Crystal  Symmetry  Functional  Result
tetragonal FePdPt₂  P4/mmm  DFT (r2SCAN)  cell volume 58.12 Å³; number of formula units Z 1
hexagonal GaSe (gallium selenide)  P6₃/mmc  PBEsol+D3(BJ)  cell volume (4 atoms) 94.06 Å³
orthorhombic Ba₂BiSb₂  Immm  r²SCAN+rVV10  cell volume 365.7 Å³; number of formula units Z 2
GaIn4As3P2  R3m  hybrid DFT (HSE06)  cell volume (hexagonal axes, 30 atoms) 788.0 Å³
tetragonal Ru₃Ge  P4/mmm  DFT (r2SCAN)  cell volume 54.28 Å³; number of formula units Z 1
rhombohedral Zn₃WO₆  R3  hybrid DFT (HSE06)  cell volume (hexagonal axes) 326.4 Å³; number of formula units Z 3
YInGaN3  P21  PET-OMat-S+D3(BJ) (machine-learned potential)  cell volume 177.1 Å³; number of formula units Z 2
cubic Ga₃BP₄  P4̄3m  PET-OMAD-S (machine-learned potential)  cell volume (8 atoms) 141.0 Å³